Calculated properties

| crystal | space group | functional | remark | result |
|---|---|---|---|---|
| lanthanum hexaboride (LaB6) | Pm-3m | RPBE+D3 | - | volume of the conventional unit cell 71.46 Å³; number of formula units Z 1 |
| ordered In0.8Al0.2P | Imm2 | mBEEF | doubtful: the cell isn't fully relaxed | unit cell volume 492.2 Å³; number of atoms in the cell 20 |
| BaSb3 | C2/m | optB86b-vdW | - | cell volume V (Z = 4) 548.6 Å³ |
| AlIn | R-3m | LDA | doubtful: it relaxed to a cell whose proportions differ from the given one's by over 8% | unit cell volume (hexagonal axes) 124.6 Å³; number of formula units Z 3; volume per atom 20.76 Å³ |